First-principles data

Calculations on Hg substituting for In (site 1 of 2) in InGaAlSb3 (space group P3m1) (1 in 6) with r2SCAN+SOC (remark: doubtful: it includes the strain energy of another functional's geometry) yield an energy of substitution of 0.76 eV. Calculations on ClH4NO (space group #14) with r2SCAN+rVV10 shifted to the HSE06 gap yield a threshold energy for direct absorption of 1 per micrometer of 7.27 eV, a calculated excess of the optical onset over the energy gap of 0.15 eV, a threshold energy for direct absorption of 10 per micrometer of 7.43 eV, a direct absorption coefficient at 589 nm of 0.00 per μm and an ideal solar cell efficiency for a 0.5 μm thick absorber with direct absorption only of 0.0 %.